DFT results

With r2SCAN, we obtain for K3H3Br2ClI3 (No. 1) a formation energy of -1.10 eV/atom.
Calculations on a random mixed crystal of Ta0.75Mo0.25 (No. 229) with r2SCAN yield a formation energy of -0.08 eV/atom.
With r2SCAN+rVV10, we obtain for GaAlBi2 (I-42d) a formation energy of 0.02 eV/atom.
With HSE06, we obtain for LaAlSi2 (P-3m1) a formation energy of -0.57 eV/atom.
With r2SCAN, we obtain for SrCa6Zn2 (No. 12) a formation energy of -0.07 eV/atom.
With PBEsol, we obtain for LaCuSO (No. 160) a formation energy of -1.80 eV/atom.
Calculations on PtIr3Ge2Si2 (No. 38) with LDA (remark: doubtful: it includes the strain energy of another functional's geometry) yield a formation energy of -0.33 eV/atom.
With r2SCAN, we obtain for Hg2GeSiP4 (No. 82) a formation energy of -0.07 eV/atom.
With r2SCAN+rVV10, we obtain for C4H16N2O10 (No. 2) a formation energy of -0.61 eV/atom.
Calculations on Pd2NiAl (I4/mmm) with r2SCAN yield a formation energy of -0.54 eV/atom.
Calculations on CaPtLi2 (No. 123) with rev-vdW-DF2 yield a formation energy of -0.41 eV/atom.
Calculations on Mn3FeS6 (No. 1) with r2SCAN yield a formation energy of -0.67 eV/atom.
With PET-OMat (a learned potential that was trained on PBE), at its own relaxed structure and not DFT's, we obtain for hexagonal YSi2 a formation energy of -0.54 eV/atom.
Calculations on LiSrB3S6 (Cc) with r2SCAN+rVV10 yield a formation energy of -1.04 eV/atom.
With HSE06, we obtain for Ta2Ti3Ir (R-3m) a formation energy of -0.46 eV/atom.
With r2SCAN, we obtain for Sm2MnRhO6 (No. 2) a formation energy of -2.69 eV/atom.